Simulation summary

With r²SCAN+rVV10 with HSE06 band edges, we obtain for a substitutional rhenium impurity at the tungsten site in WMoSe2S2 (P-6m2) (at the chemical potential limit most favorable to the defect) a defect formation energy at the valence band maximum (q = +1) of 0.32 eV, a defect formation energy at the valence band maximum (q = 0) of 1.13 eV and a defect formation energy at the valence band maximum (q = -1) of 2.68 eV.

Calculations on CsPHS3 (Cm) with r²SCAN+rVV10 shifted to the HSE06 gap yield a refractive index for 589 nm light polarised parallel to the b-axis of 2.10, an index of refraction at 39° to the a-axis for a wavelength of 589 nm of 2.11 and a n(589 nm) at 48° from c of 2.20.

Calculations on NiRh4Al3 (P4/mmm) with r2SCAN meta-GGA yield a DOS(E_F) of 0.23 per eV per atom.

With r²SCAN+SOC, we obtain for holes in cadmium sulfide (P63mc) a thermoelectric power (TEP) at 300 K with doping of 1e+18 per cubic centimetre of 573 μV/K, a thermoelectric power (TEP) at 300 K with doping of 1e+19 per cubic centimetre of 377 μV/K, a thermoelectric power (TEP) at 300 K with doping of 1e+20 per cubic centimetre of 193 μV/K and a thermoelectric power (TEP) at 300 K with doping of 1e+21 per cubic centimetre of 69 μV/K.